Ti2O3(C2O4) [P-1, #2] by r2SCAN+D4 => volume of the conventional unit cell (11 atoms) 121.1 Å³
calcium chromium tungsten oxide (Ca2CrWO6) [P-1, #2] by r2SCAN+U => cell volume V 114.3 Å³, number of atoms in the cell 10
MgLa3Y2 intermetallic [P4/mmm, #123] by MACE-MPA-0 (machine-learned potential) => volume of the unit cell 203.4 Å³, number of atoms in the cell 6, volume per atom 33.90 Å³
Y2TeS [R-3m, #166] by PET-MAD-S 1.6 (machine-learned potential) => conventional cell volume (hexagonal axes, 12 atoms) 300.4 Å³
titanium(III) metaphosphate (TiP3O9) [Cc, #9] by r2SCAN+U => unit-cell volume 1984 Å³, number of formula units Z 12, volume per atom 12.72 Å³
AlB2-type ZrB2 [P6/mmm] by PET-MAD-S 1.6 (machine-learned potential) => cell volume (3 atoms) 30.79 Å³
Cd3InGaAs2Se2S [Cm, #8] by r2SCAN => cell volume 534.4 Å³, number of formula units Z 2
lead magnesium selenide (Pb4MgSe5) [C2/m, #12] by r2SCAN+rVV10 => unit cell volume (Z = 2) 546.4 Å³
Pd4Ag4AlGa intermetallic [Cmmm, #65] by PBEsol => volume of the conventional unit cell 303.2 Å³, number of formula units Z 2, volume per atom 15.16 Å³
zinc-blende aluminum arsenide by LDA => conventional cell volume (Z = 4) 179.1 Å³
cadmium zinc hafnium oxide (CdZnHf4O10) [Amm2, #38] by PET-OMat-S (machine-learned potential) => unit cell volume 452.2 Å³, number of atoms in the cell 32, volume per atom 14.13 Å³
Mo2SSe2Te [Pm, #6] by rVV10 => volume of the unit cell 131.9 Å³, number of formula units Z 1
YIG garnet by r2SCANh => unit-cell volume (160 atoms) 1882 Å³
Li2AgP [P63/mmc] by PET-OMat-S (machine-learned potential) => volume of the unit cell (Z = 2) 125.1 Å³, volume per atom 15.64 Å³
TaCo2Al [P4/mmm] by r2SCAN => conventional cell volume (4 atoms) 52.50 Å³
La6Te3SeS2 [C2/m, #12] by r2SCAN+rVV10 => conventional cell volume 715.9 Å³, number of atoms in the cell 24, volume per atom 29.83 Å³
Mo4Cu [P-1] by PBEsol => cell volume 73.56 Å³, number of formula units Z 1, volume per atom 14.71 Å³
In4PbGe3Te4 [Pm] by rVV10 => unit cell volume 413.5 Å³, number of formula units Z 1
strontium yttrium telluride (SrY2Te4) [C2/m, #12] by r2SCAN+rVV10 => conventional cell volume (Z = 2) 510.4 Å³, volume per atom 36.46 Å³
BaAu [P63/mmc] by r2SCAN+SOC => volume of the conventional unit cell 330.6 Å³, number of formula units Z 4
alpha-cristobalite silica [P41212, #92] by non-SCC DFTB (tight binding) => cell volume 162.2 Å³, number of atoms in the cell 12
zirconium oxide (Zr12O13) [Amm2, #38] by r2SCAN => cell volume V (50 atoms) 629.0 Å³, volume per atom 12.58 Å³
SnSiO4 [F-43m, #216] by SevenNet-l3i5+D3(BJ) (machine-learned potential) => cell volume 542.6 Å³, number of atoms in the cell 24
silver antimonate (AgSbO3) [R-3c, #167] by r2SCAN => volume of the unit cell (hexagonal axes, 30 atoms) 357.0 Å³, volume per atom 11.90 Å³